DFT results

Crystal & Symmetry & Functional & Cohesion energy [eV atom⁻¹] & Mass density [g/cc] \\
\hline
orthorhombic La3CuO & Cmcm & r2SCAN & 4.95 & 6.77 \\